First-principles data

Compound, Space group, System, Theory, Remark, Result
"W–Zr–Ti–Si glass (61 at.% W, 13 at.% Zr, 9 at.% Ti and 17 at.% Si)", -, -, r2SCAN meta-GGA, a learned potential made the glass, mass density ρm 13.284 g/cc; energy of formation ΔEf 0.069 eV atom⁻¹
ZnTe, -, Sb_Te center, HSE06 hybrid DFT, -, ZPL position for electron capture by a center of charge 0 1.84 eV; Franck–Condon shift for electron capture at charge 0 0.20 eV; average vibrational quantum for electron capture by a centre of charge 0 22 meV; lower bound on the HR factor for electron capture at charge 0 9.0; classical barrier for electron capture by multiphonon emission at a center of charge 0 3.40 eV; vertical emission energy for radiative electron capture by the 0 state 1.64 eV
CeRu3Si2, P6/mmm, -, r2SCAN meta-GGA, -, electric field gradient (EFG) Vzz at ruthenium nuclei 8.78 ×10²¹ V/m²; ηQ(Ru) 0.22; magnitude of the Ru quadrupole coupling constant 97.6 MHz; highest-frequency Ru NQR line 29.0 MHz; electric field gradient (EFG) Vzz at silicon nuclei -2.20 ×10²¹ V/m²; ηQ(Si) 0.00
NbP2S6, P1, -, r2SCAN+rVV10, -, vibrational contribution to the free energy at 50 K 50 meV atom⁻¹; vibrational contribution to the free energy at 100 K 47 meV atom⁻¹; vibrational contribution to the free energy at 200 K 34 meV atom⁻¹; vibrational contribution to the free energy at 298 K 11 meV atom⁻¹; vibrational contribution to the free energy at 600 K -97 meV atom⁻¹; vibrational contribution to the free energy at 1000 K -297 meV atom⁻¹
NbNi2Pt3Al2, P3m1, -, vdW-DF-cx, doubtful: it includes the strain energy of another functional's geometry, ΔEf -0.54 eV atom⁻¹
Y3RuSn3, C2/m, -, r2SCAN meta-GGA, "metallic, and in good metals electrons carry most of the heat", bulk modulus divided by modulus of rigidity 2.23; longitudinal sound velocity vL 4.35 km/s; vt 2.31 km/s; mean sound velocity vm 2.58 km/s; Debye temperature 262 K; theoretical minimum κL 0.58 W/m·K
CrMo2Te2Se4, Pc, -, r2SCAN+rVV10, -, per-atom electron population of the occupied Cr(3d) states 5.1; Cr 3d-band center vs. EF (occupied states) -2.08 eV; per-atom electron population of the occupied Mo(4d) states 5.2; Mo 4d-band center vs. EF (occupied states) -3.33 eV; per-atom electron population of the occupied Te(5s) states 1.8; Te 5s-band center vs. EF (occupied states) -11.46 eV
MgS, R3m, conduction electrons, r2SCAN + spin-orbit coupling, -, absolute Seebeck coefficient S(T = 600 K) at doping level N = 1e+18 cm⁻³ -421 μV K⁻¹; absolute Seebeck coefficient S(T = 600 K) at doping level N = 1e+19 cm⁻³ -229 μV K⁻¹; absolute Seebeck coefficient S(T = 600 K) at doping level N = 1e+20 cm⁻³ -85 μV K⁻¹
LaInGeS4, P21, holes, r2SCAN + spin-orbit coupling, -, peak relaxation-time-normalized power factor at room temperature 8.6 ×10¹⁰ W/(m K² s); peak relaxation-time-normalized power factor at 600 K 19 ×10¹⁰ W/(m K² s); peak relaxation-time-normalized power factor at 900 K 27 ×10¹⁰ W/(m K² s)
MgAl2O4(110)/LaLuO3(100) stack, -, -, r2SCAN+rVV10 with HSE06 band edges, -, valence band offset Ev(MgAl2O4) − Ev(LaLuO3) -0.54 eV; conduction band offset Ec(MgAl2O4) − Ec(LaLuO3) 0.17 eV
Zn2Au2O3, P2/c, -, r2SCAN meta-GGA, -, magnetic moment 0.00 μB/atom
Cd4ZnSe5, R3m, conduction electrons, HSE06 + spin-orbit coupling, -, absolute Seebeck coefficient S(T = 900 K) at doping level N = 1e+18 cm⁻³ -368 μV K⁻¹; absolute Seebeck coefficient S(T = 900 K) at doping level N = 1e+19 cm⁻³ -184 μV K⁻¹; absolute Seebeck coefficient S(T = 900 K) at doping level N = 1e+20 cm⁻³ -61 μV K⁻¹